DFT results

Q: What does HSE06 hybrid DFT give for ZnO (space group R3m)?
A: The unit cell volume (hexagonal axes) is 286.5 Å³ and the number of atoms in the cell is 24.

Q: What does r2SCAN meta-GGA give for MoBi2O6 (space group P42/mnm, tetragonal)?
A: The unit cell volume (18 atoms) is 260.6 Å³ and the volume per atom is 14.48 Å³.

Q: What does r²SCAN+rVV10 give for OsMn5 (space group Amm2, orthorhombic)?
A: The unit cell volume (12 atoms) is 132.4 Å³ and the volume per atom is 11.03 Å³.

Q: What does r2SCAN meta-GGA give for Ba4O3 (space group Pm-3m, cubic)?
A: The unit cell volume (7 atoms) is 172.7 Å³.